Calculated properties

Within DFT (r2SCAN), tetragonal BaCu2O2 (space group I41/amd, no. 141) is found to have a mean on-site interatomic force constant (IFC) for Ba of 81 N/m, a mean on-site interatomic force constant (IFC) for Cu of 180 N/m and a mean on-site interatomic force constant (IFC) for O of 183 N/m.